{"compound": "hexagonal diamond Si", "space_group": "P63/mmc, hexagonal", "method": "DFT (PBEsol)", "conventional cell volume [Å³]": 80.03, "number of atoms in the cell": 4}
{"compound": "Pd2Ag3Ti3", "space_group": "R-3m, rhombohedral", "method": "DFT (r2SCAN)", "cell volume (hexagonal axes, 24 atoms) [Å³]": 393.4, "volume per atom [Å³]": 16.39}